First-principles data

* Ta2NiPd3Au2 (C222): SevenNet-0 (machine-learned potential) volume of the unit cell (16 atoms) 252.7 Å³